Simulation summary

Crystal & Space group & Functional & Result \\
\hline
aluminum titanium nitride (AlTi$_4$N$_3$) & P6$_3$/mmc & r²SCAN & unit cell volume (Z = 2) 180.0 Å³ \\
PtAu intermetallic & Pm$\bar{3}$m & r²SCAN & unit cell volume 32.83 Å³; number of formula units Z 1 \\
Ga$_4$TeSe$_2$S & P3m1 & PET-MAD-S 1.6+D3(BJ) (machine-learned potential) & cell volume V 199.5 Å³; number of atoms in the cell 8; volume per atom 24.94 Å³ \\
ScInGaCrO6 & R3 & HSE06 & cell volume V (hexagonal axes) 325.8 Å³; number of atoms in the cell 30 \\
RbC$_2$O$_2$ & P4/mmm & r2SCAN+rVV10 & conventional cell volume (10 atoms) 173.7 Å³ \\
barium copper oxide (BaCu$_2$O$_3$) & Cmmm & LDA & unit cell volume 172.1 Å³; number of formula units Z 2; volume per atom 14.34 Å³ \\
yttrium scandium indium nitride (YScInN$_3$) & P3m1 & PBEsol & conventional cell volume (6 atoms) 75.87 Å³ \\
AmBi intermetallic & R$\bar{3}$m & LDA & volume of the unit cell (hexagonal axes, 6 atoms) 186.6 Å³ \\